Computed values

| crystal | symmetry | theory | remark | result |
|---|---|---|---|---|
| MgZrN$_{2}$ | R$\bar{3}$m | HSE06 | - | volume of the conventional unit cell (hexagonal axes, 12 atoms) 136.4 Å³; volume per atom 11.37 Å³ |
| NaCd$_{2}$GaTe$_{4}$ | Pmn2$_{1}$ | r2SCAN | - | volume of the conventional unit cell (Z = 2) 559.2 Å³ |
| CoFe2Pt | P4/mmm | PBEsol | not the ground state | volume of the conventional unit cell 47.97 Å³; number of formula units Z 1 |
| InRhTiO5 | P-1 | r2SCAN | - | volume of the conventional unit cell 181.9 Å³; number of formula units Z 2; volume per atom 11.37 Å³ |
| Ga$_{2}$AlPAs$_{2}$ | I$\bar{4}$m2 | PBEsol | - | volume of the conventional unit cell 262.4 Å³; number of formula units Z 2 |
| HfZr$_{2}$TiO$_{8}$ | C2/m | MACE-MPA-0 (machine-learned potential) | - | volume of the conventional unit cell 300.0 Å³; number of formula units Z 2 |
| Ba$_{2}$InN | Cmcm | r²SCAN+rVV10 | - | volume of the conventional unit cell (16 atoms) 471.8 Å³ |
| cesium hexachlorotantalate | R$\bar{3}$ | rev-vdW-DF2 | - | volume of the conventional unit cell (hexagonal axes, Z = 3) 686.6 Å³ |
| lead diselenide | I4/mcm | GFN1-xTB (tight binding) | - | volume of the conventional unit cell 279.5 Å³; number of formula units Z 4; volume per atom 23.29 Å³ |
| K$_{2}$HfCu$_{2}$S$_{4}$ | C2/m | HSE06 | - | volume of the conventional unit cell 373.5 Å³; number of formula units Z 2 |
| C$_{5}$Ge$_{2}$Si$_{3}$ | R3m | LDA | - | volume of the conventional unit cell (hexagonal axes) 328.6 Å³; number of atoms in the cell 30; volume per atom 10.95 Å³ |
| Ti$_{3}$NbIn$_{2}$N$_{2}$ | P3m1 | r2SCAN | - | volume of the conventional unit cell (Z = 1) 116.6 Å³ |
| Hf$_{5}$In | P$\bar{6}$2m | r2SCAN | - | volume of the conventional unit cell (6 atoms) 132.3 Å³ |
| rock-salt calcium oxide | - | HSE06 | - | volume of the conventional unit cell 110.5 Å³; number of formula units Z 4 |
| AuNi4In | P-6m2 | PBEsol | - | volume of the conventional unit cell 78.72 Å³; number of formula units Z 1 |
| YbCuBi | P6$_{3}$mc | PBEsol | - | volume of the conventional unit cell 133.5 Å³; number of formula units Z 2 |